Calculated properties

At the r2SCAN level, Ca2CoGa6 (P-3m1) shows a Ca 3d contribution to N(EF) in states per eV per Ca atom of 0.27, a Co 3d contribution to N(EF) in states per eV per Co atom of 1.14, a Ga 4s contribution to N(EF) in states per eV per Ga atom of 0.054 and a Ga 4p contribution to N(EF) in states per eV per Ga atom of 0.27.